First-principles data

When monoclinic Tb3In5S12 (space group P21/m) is calculated with r2SCAN meta-GGA (remark: 4f levels left out), the energy above hull is 6 meV/atom and the density is 5.26 g/cm³. In the lab, it shows a density of 5.26 g/cm³ (monoclinic, X-ray density). We ran r2SCAN+rVV10 on triclinic C13H17NO3 (space group P-1) and found that its energy above hull is 164 meV/atom, its cohesive energy is 4.75 eV/atom and its density is 1.35 g/cm³. When monoclinic C12H6MnN2O4 (space group C2/c) is calculated with r2SCAN+rVV10, the energy above hull is 219 meV/atom, the cohesive energy is 5.60 eV/atom and the density is 1.70 g/cm³. We ran r2SCAN meta-GGA on tetragonal Rb2SrPa2O7 (space group I4/mmm) and found that its energy above hull is 33 meV/atom, its cohesive energy is 6.26 eV/atom, its density is 6.27 g/cm³ and its formation energy with spin-orbit coupling is -3.284 eV/atom.